Calculated properties

SrLaC4 in I4_1/amd by r2SCAN meta-GGA → lowest of the three principal plasma energies 2.95 eV, ratio of the two largest principal plasma energies (smaller/larger) 1, flat-surface solar absorptance 49 %, light transmittance τ_v of a layer of thickness 10 nm under daylight illumination 94 %, plasmonic quality factor −ε_1/ε_2 at 633 nm 1.12, reflectance R at λ = 633 nm 31 %